First-principles data

Compound & Symmetry & Method & Result \\
\hline
ZrNbMoCu & F-43m & GGA-PBEsol & lowest zone-center optical phonon frequency (negative if imaginary) 157.0 cm⁻¹; electron-phonon interaction constant lambda 0.551; mean free path le of conduction electrons at 300 K 3.647 nm \\
Mg2MnF6 & P-31m, #162 & r²SCAN+U & average Bader volume per Mg atom 4.4 Å³; average Bader volume per Mn atom 10.2 Å³; average Bader volume per F atom 14.1 Å³ \\